| Formula | Space group | Method | Remark | Result |
|---|---|---|---|---|
| CaHgO2 | P63/mmc | HSE06 | without LO-TO splitting | highest-frequency Γ mode without LO–TO splitting 746 1/cm |
| FePd₄Au | Pmmm | AM05 | - | computed band gap 0.00 eV |
| MoCo₂ | Cmcm | r2SCAN | - | largest local moment 1.43 μB; net magnetization 0.00 T; abs((N_↑ − N_↓)/(N_↑ + N_↓)) at E_F 0.00 %; ferromagnetic stabilization energy relative to the lowest competing magnetic order -29 meV per magnetic atom |
| P6/mmm NbAu₂(112̄0)/P4/nmm Bi₂OS₂(001) | - | r2SCAN+rVV10 | this method failed a lab check: work of separation | work of separation W_sep 1.91 J/m2 |